DFT results

Formula; Symmetry; Functional; Result
Pt2Ge3; P21/m; r2SCAN; "elastic constant (C44) 84.0 GPa; elastic constant (C55) 65.8 GPa; elastic constant (C66) 38.1 GPa; elastic constant (C15) 1.7 GPa; elastic constant (C25) -12.6 GPa; elastic constant (C35) -11.6 GPa"
Ta3Pd; No. 65; PET-OMAD-S (machine-learned potential); volume 16.8 Å³ per atom
TiMn2Co; No. 216; r2SCAN; "colour CIELAB (L*) 80; colour CIELAB (a*) 1; colour CIELAB (b*) 3; colour CIELAB (C*) 3"
CrTiO3(OH); No. 26; r²SCAN+U shifted to the HSE06 gap; "refractive index at 589 nm (along a) 2.28; refractive index at 589 nm (along b) 2.15; refractive index at 589 nm (along c) 2.20"
KCuAu2S2; No. 12; r²SCAN+rVV10; "energy above hull 34 meV/atom; cohesive energy 3.64 eV/atom; density 6.44 g/cm³; formation energy with spin-orbit coupling -0.488 eV/atom"
Ti4GeB4N; No. 166; PBEsol; "density 5.30 g/cm³; energy above competing phases 34 meV/atom; states at Fermi level 0.20 per eV per atom"
Ti3Ir2Ge3; No. 189; r2SCAN; "electrons per atom (filled shells, Ti 3d) 2.9; band centre from the Fermi level (filled shells, Ti 3d) -2.29 eV; electrons per atom (filled shells, Ir 5d) 8.0; band centre from the Fermi level (filled shells, Ir 5d) -3.44 eV; electrons per atom (filled shells, Ge 4s) 1.4; band centre from the Fermi level (filled shells, Ge 4s) -9.19 eV"
Ra2Mg(BO3)2; R-3m; r²SCAN shifted to the HSE06 gap; "refractive index at long wavelengths 1.80; electronic permittivity 3.23; refractive index at 589 nm 1.82; birefringence at long wavelengths 0.067; birefringence at 589 nm 0.070; Abbe number 62"
YHfCu2Ga2; No. 187; r2SCAN; "states at the Fermi level per eV per atom of its element (Y 4d) 0.80; states at the Fermi level per eV per atom of its element (Hf 5d) 0.81; states at the Fermi level per eV per atom of its element (Cu 3d) 0.097; states at the Fermi level per eV per atom of its element (Ga 4s) 0.011; states at the Fermi level per eV per atom of its element (Ga 4p) 0.22"
PbHgBr2; R-3m; r²SCAN+rVV10; "mean Bader charge (Pb) 1.17 e; mean Bader charge (Hg) 0.01 e; mean Bader charge (Br) -0.59 e"
Li6CrCl8; No. 139; r²SCAN+U shifted to the HSE06 gap; "refractive index at long wavelengths 1.70; electronic permittivity 2.87; refractive index at 589 nm 1.72; birefringence at long wavelengths 0.015; birefringence at 589 nm 0.013; Abbe number 37"
Bi2Ga2STe5; R3m; r²SCAN+SOC; density of states within about 0.2 eV of the Fermi level 0.147 states/eV per atom